Simulation summary

[B3LYP] LiV3O8 (space group P2_1/m): volume of the conventional unit cell = 281.0 Å³, number of atoms in the cell = 24